At the r2SCAN meta-GGA level, BaBiPtO₆ in P312, #149 shows an isochoric heat capacity (50 K) of 47.7 J/(mol K), an isochoric heat capacity (100 K) of 90.9 J/(mol K), an isochoric heat capacity (200 K) of 148.5 J/(mol K), an isochoric heat capacity (298 K) of 180.0 J/(mol K), an isochoric heat capacity (600 K) of 211.5 J/(mol K) and an isochoric heat capacity (1000 K) of 219.6 J/(mol K).